Calculations on Ga3Co5 [Cmmm, no. 65] with r2SCAN yield an electrons per atom (filled shells, Co 3d) of 7.9, a band centre from the Fermi level (filled shells, Co 3d) of -2.25 eV, an electrons per atom (filled shells, Ga 4s) of 1.1, a band centre from the Fermi level (filled shells, Ga 4s) of -7.68 eV, an electrons per atom (filled shells, Ga 4p) of 2.5 and a band centre from the Fermi level (filled shells, Ga 4p) of -4.40 eV.

With r2SCAN, we obtain for InRh4La2Ge3 [P-4m2, no. 115] an electrons per atom (filled shells, La 5d) of 2.0, a band centre from the Fermi level (filled shells, La 5d) of -2.63 eV, an electrons per atom (filled shells, La 4f) of 0.2, a band centre from the Fermi level (filled shells, La 4f) of -1.84 eV, an electrons per atom (filled shells, Rh 4d) of 8.4 and a band centre from the Fermi level (filled shells, Rh 4d) of -2.66 eV.

With r2SCAN, we obtain for Ga2RhNi [P4/mmm, no. 123] an electrons per atom (filled shells, Ga 4p) of 2.2 and a band centre from the Fermi level (filled shells, Ga 4p) of -4.89 eV.

With r2SCAN, we obtain for Zn3AuY4 [P4/mmm, no. 123] an electrons per atom (filled shells, Y 4d) of 2.4, a band centre from the Fermi level (filled shells, Y 4d) of -1.92 eV, an electrons per atom (filled shells, Au 5d) of 9.6, a band centre from the Fermi level (filled shells, Au 5d) of -5.13 eV, an electrons per atom (filled shells, Zn 3d) of 9.9 and a band centre from the Fermi level (filled shells, Zn 3d) of -7.20 eV.

Calculations on Ir6LaGe6 [P6/mmm, no. 191] with r2SCAN yield an electrons per atom (filled shells, Ge 4s) of 1.4, a band centre from the Fermi level (filled shells, Ge 4s) of -9.45 eV, an electrons per atom (filled shells, Ge 4p) of 2.6 and a band centre from the Fermi level (filled shells, Ge 4p) of -4.45 eV.

With r2SCAN, we obtain for Ru6Sc5Si [Immm, no. 71] an electrons per atom (filled shells, Sc 3d) of 1.8, a band centre from the Fermi level (filled shells, Sc 3d) of -1.94 eV, an electrons per atom (filled shells, Ru 4d) of 7.6, a band centre from the Fermi level (filled shells, Ru 4d) of -1.81 eV, an electrons per atom (filled shells, Si 3p) of 2.7 and a band centre from the Fermi level (filled shells, Si 3p) of -3.80 eV.

With r2SCAN+rVV10, we obtain for SnCdMgCl6 [P-31c, no. 163] an electrons per atom (filled shells, Cd 4d) of 10, a band centre from the valence band top (filled shells, Cd 4d) of -7.56 eV, an electrons per atom (filled shells, Sn 5s) of 2.0, a band centre from the valence band top (filled shells, Sn 5s) of -4.43 eV, an electrons per atom (filled shells, Sn 5p) of 1.2 and an electrons per atom (filled shells, Cl 3p) of 5.6.

With r2SCAN, we obtain for Np2FeN3 [Immm, no. 71] an electrons per atom (filled shells, Fe 3d) of 6.3, a band centre from the Fermi level (filled shells, Fe 3d) of -3.37 eV, an electrons per atom (filled shells, Np 6d) of 1.8, a band centre from the Fermi level (filled shells, Np 6d) of -3.81 eV, an electrons per atom (filled shells, Np 5f) of 3.9 and a band centre from the Fermi level (filled shells, Np 5f) of -1.08 eV.

With r2SCAN, we obtain for Y2PtCu3Al4 [P-4m2] an electrons per atom (filled shells, Y 4d) of 2.1, a band centre from the Fermi level (filled shells, Y 4d) of -2.21 eV, an electrons per atom (filled shells, Pt 5d) of 9.1, a band centre from the Fermi level (filled shells, Pt 5d) of -3.93 eV, an electrons per atom (filled shells, Cu 3d) of 9.7 and a band centre from the Fermi level (filled shells, Cu 3d) of -3.57 eV.

Calculations on C11H11BrO2S [Cc] with r2SCAN+rVV10 yield an electrons per atom (filled shells, C 2p) of 2.8, a band centre from the valence band top (filled shells, C 2p) of -4.90 eV, an electrons per atom (filled shells, H 1s) of 0.6, a band centre from the valence band top (filled shells, H 1s) of -5.26 eV, an electrons per atom (filled shells, O 2p) of 4.5 and a band centre from the valence band top (filled shells, O 2p) of -4.00 eV.

With r2SCAN, we obtain for Ba10N5ClF4 [R-3m, no. 166] an electrons per atom (filled shells, Ba 5p) of 5.9, a band centre from the valence band top (filled shells, Ba 5p) of -12.54 eV, an electrons per atom (filled shells, N 2p) of 4.8, a band centre from the valence band top (filled shells, N 2p) of -0.41 eV, an electrons per atom (filled shells, Cl 3p) of 5.7 and a band centre from the valence band top (filled shells, Cl 3p) of -4.51 eV.

With r2SCAN+rVV10, we obtain for RhBi3Te [P21/m] an electrons per atom (filled shells, Te 5s) of 1.9, a band centre from the Fermi level (filled shells, Te 5s) of -11.06 eV, an electrons per atom (filled shells, Te 5p) of 4.3 and a band centre from the Fermi level (filled shells, Te 5p) of -2.58 eV.

Calculations on Zn3Ni [Pm-3m, no. 221] with r2SCAN yield an electrons per atom (filled shells, Ni 3d) of 9.1, a band centre from the Fermi level (filled shells, Ni 3d) of -1.84 eV, an electrons per atom (filled shells, Zn 3d) of 10 and a band centre from the Fermi level (filled shells, Zn 3d) of -7.85 eV.

With r2SCAN, we obtain for Ga2Pd2Y [I4/mmm, no. 139] an electrons per atom (filled shells, Ga 4p) of 2.3 and a band centre from the Fermi level (filled shells, Ga 4p) of -2.98 eV.

With r2SCAN, we obtain for double perovskite ReCaSr2O6 an electrons per atom (filled shells, Re 5d) of 4.0, a band centre from the Fermi level (filled shells, Re 5d) of -6.34 eV, an electrons per atom (filled shells, O 2p) of 5.1 and a band centre from the Fermi level (filled shells, O 2p) of -4.34 eV.

Calculations on Sc3Zr3PdTe2 [P-62m] with r2SCAN yield an electrons per atom (filled shells, Sc 3d) of 2.0, a band centre from the Fermi level (filled shells, Sc 3d) of -1.51 eV, an electrons per atom (filled shells, Zr 4d) of 3.2, a band centre from the Fermi level (filled shells, Zr 4d) of -1.71 eV, an electrons per atom (filled shells, Pd 4d) of 9.0 and a band centre from the Fermi level (filled shells, Pd 4d) of -4.30 eV.

With r2SCAN, we obtain for A15 Nb3Ga [Pm-3n] an electrons per atom (filled shells, Nb 4d) of 4.2, a band centre from the Fermi level (filled shells, Nb 4d) of -1.91 eV, an electrons per atom (filled shells, Ga 4s) of 1.0, a band centre from the Fermi level (filled shells, Ga 4s) of -7.09 eV, an electrons per atom (filled shells, Ga 4p) of 2.3 and a band centre from the Fermi level (filled shells, Ga 4p) of -2.70 eV.

With r2SCAN+rVV10, we obtain for BiBa4Br3 [Cmmm, no. 65] an electrons per atom (filled shells, Ba 5p) of 5.9, a band centre from the Fermi level (filled shells, Ba 5p) of -15.06 eV, an electrons per atom (filled shells, Bi 6s) of 1.8, a band centre from the Fermi level (filled shells, Bi 6s) of -10.57 eV, an electrons per atom (filled shells, Bi 6p) of 4.9 and a band centre from the Fermi level (filled shells, Bi 6p) of -2.13 eV.

Calculations on Mn5Cr4O12 [P-1] with r2SCAN+U yield an electrons per atom (filled shells, Mn 3d) of 5.1, a band centre from the valence band top (filled shells, Mn 3d) of -3.40 eV, an electrons per atom (filled shells, Cr 3d) of 4.1, a band centre from the valence band top (filled shells, Cr 3d) of -2.87 eV, an electrons per atom (filled shells, O 2p) of 5.1 and a band centre from the valence band top (filled shells, O 2p) of -4.42 eV.

Calculations on Ra2Lu(BO3)2Cl [P21/m] with r2SCAN yield an electrons per atom (filled shells, O 2p) of 5.0, a band centre from the valence band top (filled shells, O 2p) of -2.43 eV, an electrons per atom (filled shells, Cl 3p) of 5.8 and a band centre from the valence band top (filled shells, Cl 3p) of -2.28 eV.

With r2SCAN+rVV10, we obtain for RuRb3Cl7 [P4/mbm, no. 127] an electrons per atom (filled shells, Rb 4p) of 6.0, a band centre from the valence band top (filled shells, Rb 4p) of -9.52 eV, an electrons per atom (filled shells, Ru 4d) of 6.2, a band centre from the valence band top (filled shells, Ru 4d) of -3.45 eV, an electrons per atom (filled shells, Cl 3p) of 5.5 and a band centre from the valence band top (filled shells, Cl 3p) of -2.36 eV.

Calculations on MnCa2NaCl8 [P2/m, no. 10] with r2SCAN+U+rVV10 yield an electrons per atom (filled shells, Mn 3d) of 5.0, a band centre from the valence band top (filled shells, Mn 3d) of -3.51 eV, an electrons per atom (filled shells, Cl 3p) of 5.7 and a band centre from the valence band top (filled shells, Cl 3p) of -1.40 eV.

With r2SCAN, we obtain for Al4Ru5Cr [P4/mmm, no. 123] an electrons per atom (filled shells, Cr 3d) of 4.9, a band centre from the Fermi level (filled shells, Cr 3d) of -2.40 eV, an electrons per atom (filled shells, Ru 4d) of 7.5, a band centre from the Fermi level (filled shells, Ru 4d) of -2.35 eV, an electrons per atom (filled shells, Al 3p) of 2.0 and a band centre from the Fermi level (filled shells, Al 3p) of -3.73 eV.

Calculations on Sb2F7 [P21/m, no. 11] with r2SCAN+rVV10 yield an electrons per atom (filled shells, Sb 5s) of 1.4, a band centre from the valence band top (filled shells, Sb 5s) of -5.17 eV, an electrons per atom (filled shells, Sb 5p) of 1.0, a band centre from the valence band top (filled shells, Sb 5p) of -4.05 eV, an electrons per atom (filled shells, F 2p) of 5.6 and a band centre from the valence band top (filled shells, F 2p) of -3.26 eV.